Computed values

ReO3-type scandium(III) fluoride by DFT-r2SCAN -> net magnetic moment μ 0.00 μ_B/atom
HfB$_{2}$/GaN(0001) Schottky contact by DFT-r2SCAN -> interface energy -0.33 J m-2